Calculated properties

We ran r²SCAN on WFe4Pd (F-43m) and found that its magnetization is 1.29 T and its spin polarization at the Fermi level is -33 %. When NaCaUCl6 (P-31c) is calculated with r2SCAN+U, the average Bader volume of Na is 10.2 Å³, the average Bader volume of Ca is 13.2 Å³, the average Bader volume of U is 21.9 Å³ and the average Bader volume of Cl is 35.8 Å³. When In3AsTeSe2 (#8) is calculated with r2SCAN+rVV10, the elastic tensor component C44 is 19.6 GPa, the elastic tensor component C55 is 17.2 GPa, the elastic tensor component C66 is 11.5 GPa, the elastic tensor component C15 is -0.1 GPa, the elastic tensor component C25 is 5.5 GPa and the elastic tensor component C35 is -6.6 GPa. We ran r²SCAN on Nd2Mn3Cu9P7 (P-6) and found that its P 3p orbital occupancy per atom is 4.2 and its DOS-weighted average of E − EF over occupied P 3p states is -4.61 eV. When Ba3AgTe2O9 (#164) is calculated with r²SCAN, the interband imaginary permittivity ε″ at 3 eV is 2.6 and the interband imaginary permittivity ε″ at 5 eV is 1.5. As measured, CdAs2 (tetragonal, I4122) has a density of 5.64 g/cm³. We ran r2SCAN+rVV10 on CdAs2 (Pna21) and found that its energy above the hull (EAH) is 24 meV/atom, its E_coh is 2.59 eV atom⁻¹ and its crystallographic density Dx is 5.37 g cm⁻³. We ran r²SCAN on the Mössbauer hyperfine parameters of 193Ir in Nb14MoIr (#123) and found that its Ir isomer shift δ (vs. Ir metal) is 1.37 mm/s. We ran r²SCAN on Ba5As3O (#140) and found that its crystallographic density Dx is 5.19 g cm⁻³, its decomposition energy (negative if stable) is 40 meV/atom and its E_coh is 4.04 eV atom⁻¹. We ran r²SCAN on Co2UN2 (#99) (remark: the magnetic order is undecided) and found that its magnetic moment is 0.61 μ_B/atom. We ran r²SCAN on Sc9Zr4Al11 (#65) and found that its PDOS(EF) of scandium 3d orbitals per eV per atom of Sc is 0.73, its PDOS(EF) of zirconium 4d orbitals per eV per atom of Zr is 0.99 and its PDOS(EF) of aluminum 3p orbitals per eV per atom of Al is 0.20. When a C-on-N substitution (C_N) in orthorhombic Ca3AsN is calculated with r2SCAN+rVV10, against HSE06's band edges, the deepest defect level measured from the nearest band edge is 0.79 eV, the donor level below the CBM is 1.41 eV, the acceptor ionization energy ΔEA from the valence band edge is 0.89 eV, the classical capture barrier is 0.20 eV and the acceptor-related emission peak energy is 0.53 eV. We ran r²SCAN on Zr3Si (#139) and found that its mean atomic volume is 20.3 Å^3/atom. We ran r²SCAN on Sc4CoIn3 (P4/mmm) and found that its worst-axis ρ0λ is 46.7 ×10⁻¹⁶ Ω m² and its charge-current spin polarization Pj is 42 %. We ran r2SCAN with HSE06 band edges on CrB/GaN(10-10) (remark: this method failed its lab check) and found that its Schottky barrier to the conduction band is 0.45 eV and its Schottky barrier to the valence band is 2.70 eV. We ran r²SCAN on NpC (R-3m) and found that its average Bader charge of Np is 1.73 e and its average Bader charge of C is -1.73 e. We ran HSE06 on a Sn-on-Si substitution (Sn_Si) in amorphous lanthanum-silicon-oxygen (18.2 at.% La, 18.2 at.% Si and 63.6 at.% O) (remark: this method missed its lab check; a learned potential made the glass; only 3 of 6 sites gave a value) and found that its site-to-site standard deviation of the vertical transition level (+1 → 0) relative to the valence band maximum is 0.56 eV. When C14 TiZn2 (P63/mmc) is calculated with PBEsol, the spin-resolved e-ph coupling parameter λ (minority spin) is 0.40 and the minority-spin transport electron-phonon coupling constant is 0.41. When BaPd2O3(0 0 1) (#141) (terminated by half a layer of Pd over BaO3, from the bulk band edges) is calculated with HSE06, the surface ionization energy is 4.59 eV. When C10H12Cl4MnN2 (P-1) is calculated with r2SCAN+rVV10, the energy above the hull (EAH) is 176 meV/atom, the E_coh is 4.59 eV atom⁻¹ and the crystallographic density Dx is 1.65 g cm⁻³. When Eu4B4O11F2 (C2/c) is calculated with r²SCAN, the average Bader volume of Eu is 14.5 Å³, the average Bader volume of B is 1.3 Å³, the average Bader volume of O is 12.1 Å³ and the average Bader volume of F is 12.2 Å³. We ran HSE06 + SOC on electrons in BaGeO3 (P212121) and found that its (PF/τ)_max (300 K) is 2.7 ×10¹⁰ W/(m K² s), its (PF/τ)_max (600 K) is 7.5 ×10¹⁰ W/(m K² s) and its (PF/τ)_max (900 K) is 14 ×10¹⁰ W/(m K² s). When zabuyelite (Li2CO3) is calculated with HSE06+D3, the high-frequency dielectric constant is 2.31. When CoSe5 (P2/m) is calculated with r²SCAN, the elastic tensor component C11 is 85.6 GPa, the elastic tensor component C12 is 42.4 GPa, the elastic tensor component C13 is 15.7 GPa, the elastic tensor component C22 is 140 GPa, the elastic tensor component C23 is 29.8 GPa and the elastic tensor component C33 is 78.0 GPa. We ran r²SCAN on Fr2RbHg2F7 (#139) and found that its average Bader volume of Fr is 39.5 Å³, its average Bader volume of Rb is 26.7 Å³, its average Bader volume of Hg is 17.4 Å³ and its average Bader volume of F is 15.9 Å³. We ran r2SCAN+rVV10 on HgCd3S4 (#215) (T = 300 K) and found that its size of cubic forces relative to harmonic forces in per cent for classical thermal motion is 24, its percent 4-phonon contribution to τ⁻¹ of heat-carrying phonons is 42 and its 100 × κC/(κP + κC) is 6. When BaPtCd2 (#63) is calculated with r²SCAN, the unscreened plasma frequency is 3.80 eV, the RMS Fermi velocity is 5.29 ×10⁵ m/s, the product of electrical resistivity ρ and carrier mean free path λ is 20.7 ×10⁻¹⁶ Ω m², the smallest principal plasma frequency is 2.69 eV, the highest plasma frequency ωp in any direction is 4.30 eV and the best-axis ρλ is 15.8 ×10⁻¹⁶ Ω m². When the inner-shell 2p electrons of Si atoms in NiPd3Si4 (#11) (reference: silicon, in space group 227) is calculated with r²SCAN, the binding energy relative to the Fermi level is 99.62 eV, the ΔBE is 0.83 eV, the initial-state CLS is 1.32 eV and the final-state relaxation component of ΔBE is -0.48 eV. We ran r²SCAN on Ba2Rh2Ir3B4 (Fmmm) and found that its absorption cross section per unit volume of a small sphere in water from 400 to 700 nm is 16 μm²/μm³ and its absorption cross section per unit volume of a small sphere in water from 700 to 1350 nm is 4.7 μm²/μm³. When Dion–Jacobson RbLaNb2O7 (#74) is calculated with r²SCAN, the a-axis hole effective mass is 3.1 m_e, the c-axis hole mass mh,c is 5.5 m_e and the b-axis hole mass mh,b is 45 m_e. When LiScSTe (#156) is calculated with LDA+SOC, the lowest zone-center optical phonon frequency (negative if imaginary) is 113.6 cm⁻¹. We ran r²SCAN on SrAu2In4 (#65) and found that its Au 5d orbital occupancy per atom is 9.7, its DOS-weighted average of E − EF over occupied Au 5d states is -4.77 eV, its In 5s orbital occupancy per atom is 1.3, its DOS-weighted average of E − EF over occupied In 5s states is -5.13 eV, its In 5p orbital occupancy per atom is 2.0 and its DOS-weighted average of E − EF over occupied In 5p states is -3.59 eV. We ran PBEsol on CaSc2Pt3 (#123) ([001] axis strained uniaxially by +1.5%) and found that its mean density of states in a window of roughly ±0.2 eV centred on EF is 0.536 states/eV per atom, its strain energy is 1.107 meV/atom and its uniaxial stress (+ tensile, − compressive) is 1.373 GPa.